{"compound": "Bi2OS2", "space_group": "C2/m", "method": "r²SCAN+rVV10 shifted to the HSE06 gap", "refractive index at 589 nm (at 48° from c)": 3.26, "refractive index at 589 nm (at 36° from a)": 3.31, "refractive index at 589 nm (along b)": 3.53}
{"compound": "Y3SbTe2", "space_group": "P-3m1", "method": "r²SCAN+rVV10", "interband ε2 (0.5 eV)": 3.3, "interband ε2 (0.75 eV)": 1.2, "interband ε2 (1 eV)": 0.89, "interband ε2 (1.25 eV)": 0.89, "interband ε2 (1.5 eV)": 1.1, "interband ε2 (2 eV)": 3.4}